According to r²SCAN+rVV10, RbTl2UBr8 (P2/m) has a unit cell volume (12 atoms) of 448.7 Å³. At the r2SCAN level, BaLaIn4 (P6/mmm) shows a conventional cell volume (6 atoms) of 189.5 Å³. At the r²SCAN+rVV10 level, CsCu2Ti2Te8 (Cm) shows a conventional cell volume (26 atoms) of 796.1 Å³. According to r2SCAN, zinc-blende ZnS (F-43m) has a cell volume V of 156.5 Å³, a number of atoms in the cell of 8 and a volume per atom of 19.56 Å³. At the r2SCAN level, La2Rh3AuAs4 (P-4m2) shows a unit cell volume (10 atoms) of 192.6 Å³. According to r²SCAN+rVV10, Ag3SbO3 (C2/m) has a unit cell volume of 420.6 Å³, a number of atoms in the cell of 28 and a volume per atom of 15.02 Å³. At the GFN1-xTB (tight binding) level, GeSi4 (R-3m) shows a conventional cell volume (hexagonal axes) of 672.4 Å³, a number of formula units Z of 6 and a volume per atom of 22.41 Å³. At the PET-OMAD-S (machine-learned potential) level, ordered Sn0.25Si0.75 (P-4m2) shows a unit cell volume of 92.77 Å³, a number of atoms in the cell of 4 and a volume per atom of 23.19 Å³. At the vdW-DF2 level, CdCl2-type NiI2 (R-3m) (remark: not the ground state) shows a unit cell volume (hexagonal axes, Z = 3) of 298.6 Å³ and a volume per atom of 33.17 Å³. According to vdW-DF-cx, BaS (F-43m) has a unit cell volume (8 atoms) of 340.7 Å³. According to r2SCAN, CoRu3 (P63/mmc) has a unit-cell volume (Z = 2) of 102.2 Å³ and a volume per atom of 12.77 Å³. According to r²SCAN+D3, ZrSiS (P4/nmm) has a cell volume of 101.0 Å³, a number of atoms in the cell of 6 and a volume per atom of 16.83 Å³.